Formula; Symmetry; Theory; Result
LaPtAl; Pnma, No. 62; PBE; "cell volume V 263.6 Å³; number of atoms in the cell 12"
PtAl4Ge; P4/mmm; r2SCAN; "unit-cell volume 106.7 Å³; number of formula units Z 1"
TlYZr3S8; R-3m, No. 166; r2SCAN+rVV10; unit cell volume (hexagonal axes, 39 atoms) 1110 Å³
RbAlF4; P4/mmm; LDA; "cell volume (Z = 1) 79.87 Å³; volume per atom 13.31 Å³"
Rh2AlInO8; P-1, No. 2; PET-OMat-S (machine-learned potential); "unit cell volume 131.6 Å³; number of formula units Z 1"
MnPdTeO6; P-31c, No. 163; r2SCAN+U; conventional cell volume (18 atoms) 209.9 Å³
HfPdAgAl; F-43m, No. 216; SevenNet-0 (machine-learned potential); unit cell volume (Z = 4) 275.9 Å³
Ba2ScInO6; Fm-3m, No. 225; r2SCAN; "unit-cell volume 594.8 Å³; number of atoms in the cell 40"
ordered Mg0.2Zn0.8Se; I-4m2, No. 119; r2SCAN+rVV10; "unit cell volume (20 atoms) 462.4 Å³; volume per atom 23.12 Å³"
GaAl2As3; P3m1, No. 156; GFN1-xTB (tight binding); "unit-cell volume 134.6 Å³; number of atoms in the cell 6"
Li6BeO4; Fd-3m, No. 227; r2SCAN; "unit cell volume 702.2 Å³; number of formula units Z 8"
fluorite-type YH2; -; r2SCAN; "unit cell volume (Z = 4) 140.8 Å³; volume per atom 11.73 Å³"
VMo2RuCN; Imm2; SevenNet-l3i5 (machine-learned potential); unit cell volume (12 atoms) 142.9 Å³
SrZnF4; Cmc2_1, No. 36; r2SCAN; cell volume (24 atoms) 328.1 Å³
NaP3; C2/m, No. 12; PBEsol; "volume of the conventional unit cell 235.3 Å³; number of formula units Z 2"
Ba2BiCoO6; I4/mmm, No. 139; PBE+U; "unit cell volume 293.2 Å³; number of formula units Z 2; volume per atom 14.66 Å³"